First-principles data

With r²SCAN, we obtain for Ti6PtAu (Pm-3) a formation energy of -0.54 eV per atom.
With r2SCAN+rVV10, we obtain for K8H3Br4Cl (R-3m) an energy above hull of 28 meV/atom, a cohesive energy of 2.72 eV/atom and a density of 2.31 g/cm³.
Calculations on PtGeSe(010) [Pca21]/SiC(100) [F-43m] with r2SCAN+rVV10 with HSE06 band edges yield a valence offset (film less substrate) of 1.44 eV and a conduction offset (film less substrate) of 0.116 eV.
Calculations on InCuHfSe3 (Cmcm) with HSE06 yield a mean electron effective mass of 0.40 electron masses.
Calculations on Mg2ZrCu (P4mm) with r²SCAN yield an interband ε2 (3 eV) of 16 and an interband ε2 (5 eV) of 4.1.
With r²SCAN, we obtain for ordered Sr0.5Ca1.5PuN3 (C2/m) a mean Bader basin volume (Sr) of 16.4 Å³, a mean Bader basin volume (Ca) of 12.8 Å³, a mean Bader basin volume (Pu) of 16.3 Å³ and a mean Bader basin volume (N) of 16.4 Å³.
With r2SCAN+rVV10, we obtain for Ba2(C2O4)2·7H2O (C2/c) an elastic constant (C44) of 12.2 GPa, an elastic constant (C55) of 16.7 GPa, an elastic constant (C66) of 11.4 GPa, an elastic constant (C15) of 2.5 GPa, an elastic constant (C25) of -4.5 GPa and an elastic constant (C35) of 3.9 GPa.
Calculations on SrAl4Sb2O12 (I4/m) with r²SCAN yield a highest polar longitudinal frequency of 860 cm-1.
With AFQMC, we obtain for SrBePH (P3m1) a cohesive energy of 3.626 eV/atom.
With HSE06, we obtain for a substitutional F impurity at the S site (FS) in Dy2ZnS4 (Pnma) (Wyck. 4c, x/a = 0.07, y/b = 0.25, z/c = 0.74) (remark: 4f levels left out) a transition level above valence band (+1/-1) of 2.96 eV and a transition level below conduction band (+1/-1) of 0.36 eV.
With r²SCAN, we obtain for BaYb2O4 (Pnma) a mean Bader charge (Ba) of 1.51 e, a mean Bader charge (Yb) of 2.11 e and a mean Bader charge (O) of -1.43 e.
Calculations on LiCrV2O7 (C2) with HSE06 yield a sizes of the largest moments within atomic spheres (Cr) of 2.40 μB.
Calculations on Na6CrH8 (Fm-3m) with r²SCAN yield a magnetisation of 0.23 T and a spin polarisation at Fermi level of 75 %.
With r²SCAN, we obtain for AgHg2AlS4 (I-42m) a shear modulus of 16.9 GPa, a Young's modulus of 46.5 GPa, a Poisson ratio of 0.38, a density of 5.86 g/cm³, a hydrostatic bulk modulus of 63.2 GPa and a universal anisotropy index of 0.97.
Calculations on holes in the valence band of MgGa2Te4 (I-4) with HSE06 + SOC yield a Seebeck coefficient at 300 K (doping 1e+18 per cm³) of 506 μV/K, a Seebeck coefficient at 300 K (doping 1e+19 per cm³) of 311 μV/K, a Seebeck coefficient at 300 K (doping 1e+20 per cm³) of 135 μV/K and a Seebeck coefficient at 300 K (doping 1e+21 per cm³) of 38 μV/K.
Calculations on La3PtIn3Ge2 (P-62m) with r²SCAN yield a states at Fermi level with spin-orbit coupling of 0.47 per eV per atom.